Calculated properties

tetragonal As<sub>4</sub>Cd<sub>2</sub>SiSn (I-42m); r2SCAN with spin–orbit coupling (remark: The undoped crystal's own electrons and holes change the coefficient by 10 μV/K or more up to 10¹⁹ per cm³ at 300 K, up to 10²⁰ at 600 K and up to 10²⁰ at 900 K, and the second set's often at heavier doping and lower temperature too. Those values, of which some even have their sign reversed, hang on the gap, and on giving electrons and holes the same relaxation time. r2SCAN usually makes a gap too narrow); intrinsic S at 300 K: -55 μV/K; intrinsic S at 600 K: -45 μV/K; intrinsic S at 900 K: -40 μV/K
tetragonal FePtSn<sub>2</sub>Ta<sub>2</sub> (I-42d); r2SCAN with spin–orbit coupling (remark: The undoped crystal's own electrons and holes change the coefficient by 10 μV/K or more up to 10¹⁹ per cm³ at 900 K, and the second set's often at heavier doping and lower temperature too. Those values hang on the gap, and on giving electrons and holes the same relaxation time. HSE06 gives these bands a gap of 1.33 eV); intrinsic S at 600 K: -424 μV/K; intrinsic S at 900 K: -222 μV/K
monoclinic As<sub>3</sub>PRu<sub>2</sub> (Pm); HSE06 with spin–orbit coupling; intrinsic thermopower along the most conductive direction at 600 K: 493 μV/K; intrinsic thermopower along the most conductive direction at 900 K: 322 μV/K; undoped Seebeck coefficient along the second-best conducting direction at 600 K: 143 μV/K; undoped Seebeck coefficient along the second-best conducting direction at 900 K: 20 μV/K; Seebeck coefficient α without doping (third most conductive axis, T = 600 K): 172 μV/K; Seebeck coefficient α without doping (third most conductive axis, T = 900 K): 132 μV/K
tetragonal As<sub>2</sub>Ba<sub>2</sub>OSr<sub>2</sub> (I4/mmm); HSE06 with spin–orbit coupling; undoped a-axis Seebeck coefficient at 600 K: -134 μV/K; undoped a-axis Seebeck coefficient at 900 K: -167 μV/K; intrinsic S<sub>cc</sub>(600 K): -389 μV/K; intrinsic S<sub>cc</sub>(900 K): -334 μV/K